Computed values

CuCsS6 in No. 2
functional: r2SCAN0
volume of the unit cell (Z = 4): 837.4 Å³

Heusler MnFe2Si
functional: r2SCAN
volume of the conventional unit cell (16 atoms): 172.3 Å³
volume per atom: 10.77 Å³

RbAg2Cl3 in Immm
functional: HSE06
unit cell volume: 333.0 Å³
number of formula units Z: 2
volume per atom: 27.75 Å³

TaZnN2 in No. 141
functional: TM
unit-cell volume (16 atoms): 165.0 Å³
volume per atom: 10.31 Å³

BiSb5WO12 in No. 1
functional: PBEsol
unit-cell volume: 289.1 Å³
number of formula units Z: 1

AgNdP4O12 in No. 14
functional: r2SCAN
volume of the unit cell (Z = 4): 954.7 Å³
volume per atom: 13.26 Å³

PtLaSb in No. 186
functional: r2SCAN
unit cell volume (Z = 2): 152.9 Å³

AlAuSSe in No. 156
functional: PBE+D3(BJ)
unit cell volume: 93.13 Å³
number of atoms in the cell: 4
volume per atom: 23.28 Å³